According to r2SCAN, tetragonal Sr<sub>2</sub>Ag<sub>4</sub>In<sub>3</sub>Ga in P-4m2 has an intensity reflection coefficient at 450 nm of 63 %, an intensity reflection coefficient at 550 nm of 77 %, an intensity reflection coefficient at 633 nm of 79 % and an intensity reflection coefficient at 650 nm of 80 %.

According to r2SCAN, monoclinic Rh<sub>7</sub>SnBi<sub>2</sub>Te<sub>2</sub> in C2/m has an intensity reflection coefficient at 450 nm of 61 %, an intensity reflection coefficient at 550 nm of 62 %, an intensity reflection coefficient at 633 nm of 64 % and an intensity reflection coefficient at 650 nm of 63 %.

At the r2SCAN level, Pd5Cu2Au in I4/mmm shows an intensity reflection coefficient at 450 nm of 61 %, an intensity reflection coefficient at 550 nm of 65 %, an intensity reflection coefficient at 633 nm of 68 % and an intensity reflection coefficient at 650 nm of 68 %.

According to r2SCAN, tetragonal Ti<sub>3</sub>WMn<sub>2</sub> in P4/mmm has an intensity reflection coefficient at 450 nm of 45 %, an intensity reflection coefficient at 550 nm of 51 %, an intensity reflection coefficient at 633 nm of 51 % and an intensity reflection coefficient at 650 nm of 51 %.

At the r2SCAN level, orthorhombic RhAg<sub>2</sub>Zn<sub>3</sub> in Cmmm shows an intensity reflection coefficient at 450 nm of 41 %, an intensity reflection coefficient at 550 nm of 57 %, an intensity reflection coefficient at 633 nm of 66 % and an intensity reflection coefficient at 650 nm of 68 %.

At the r2SCAN+rVV10 level, 1T-hafnium ditelluride shows an intensity reflection coefficient at 450 nm of 23 %, an intensity reflection coefficient at 550 nm of 46 %, an intensity reflection coefficient at 633 nm of 54 % and an intensity reflection coefficient at 650 nm of 54 %.

According to r2SCAN, tetragonal Ti<sub>2</sub>FeRh in P4/mmm has an intensity reflection coefficient at 450 nm of 48 %, an intensity reflection coefficient at 550 nm of 52 %, an intensity reflection coefficient at 633 nm of 57 % and an intensity reflection coefficient at 650 nm of 57 %.

According to r2SCAN, Zr2TaAg in Pmmm has an intensity reflection coefficient at 450 nm of 52 %, an intensity reflection coefficient at 550 nm of 62 %, an intensity reflection coefficient at 633 nm of 60 % and an intensity reflection coefficient at 650 nm of 60 %.